Simulation summary

When monoclinic Ce4Rh4Si3 in No. 15 is calculated with DFT (r2SCAN), the volume is 19.8 Å³/atom.
When ZnCoF5 in C2/c is calculated with r2SCAN+U, the distance to the next valence band of its spin is 0.00 eV.
We ran hybrid DFT (HSE06) on CsPd2S3 in R-3m and found that its calculated band gap is 1.80 eV.
We ran r2SCAN+rVV10 on Rb3Fe2Se4 in Pnma and found that its electrons per atom (filled shells, Rb 4p) is 6.0, its band centre from the valence band top (filled shells, Rb 4p) is -11.04 eV, its electrons per atom (filled shells, Fe 3d) is 6.3, its band centre from the valence band top (filled shells, Fe 3d) is -3.35 eV, its electrons per atom (filled shells, Se 4p) is 5.1 and its band centre from the valence band top (filled shells, Se 4p) is -2.09 eV.
We ran r2SCAN+rVV10 on the (401) surface of Ta2PtSe7 in C2/m (ending in half a plane of Se over half a plane of Se, Se, half a plane of Se, half a plane of Se and Ta4Pt2) and found that its work function is 5.33 eV.
We ran DFT (r2SCAN) on hexagonal Hf2Al in No. 189 and found that its formation energy is -0.23 eV/atom.
We ran DFT (r2SCAN) on trigonal LaCu3S3 in No. 162 and found that its electron Frohlich coupling is 0.934, its electron polaron binding is 29 meV, its electron polaron mass is 0.99 m_e, its hole Frohlich coupling is 0.852, its hole polaron binding is 27 meV and its hole polaron mass is 0.91 m_e.
We ran DFT (r2SCAN) on hexagonal LuRu3B2 in No. 191 and found that its mean Bader basin volume (Lu) is 13.7 Å³, its mean Bader basin volume (Ru) is 15.9 Å³ and its mean Bader basin volume (B) is 7.8 Å³.
When RbRuF6 in R-3m is calculated with GW (G0W0 from r2SCAN), the calculated band gap is 5.41 eV.
Experimentally, CaLa4Si3O13 (P63/m) has a thermal conductivity of 1.9 W/(m K) (single crystal, along c). We ran DFT (r2SCAN) on hexagonal CaLa4Si3O13 in No. 173 (at 300 K) and found that its lattice thermal conductivity (a) is 1.9 W/(m K), its lattice thermal conductivity (b) is 1.9 W/(m K) and its lattice thermal conductivity (c) is 1.8 W/(m K).
We ran DFT (r2SCAN) on SrCaPd2Ga4 in Amm2 and found that its absorption of a small sphere in water (400 to 700 nm) is 23 μm²/μm³ and its absorption of a small sphere in water (700 to 1350 nm) is 5.4 μm²/μm³.
When Sb2Te2S in R-3m is calculated with r2SCAN+rVV10, the highest mode slope is -0.5 cm-1/GPa, the highest mode Gruneisen parameter is -0.07, the least Gruneisen parameter of modes from 50 cm-1 is -0.07 and the bulk modulus is 29 GPa.
When rhombohedral Y2Se3 in No. 167 is calculated with B3PW91, the calculated band gap is 3.27 eV.
When tetragonal CaNb2Ru3 in No. 123 is calculated with DFT (r2SCAN), the bulk modulus is 142 GPa.
When monoclinic MgSn5S6 in No. 12 is calculated with DFT (r2SCAN), the volume is 23.9 Å³/atom.
We ran r2SCAN+rVV10 on a sulvanite-type Cu3VSe4(100)/orthorhombic BaTiO3(100) stack and found that its shortest distance across is 1.82 Å.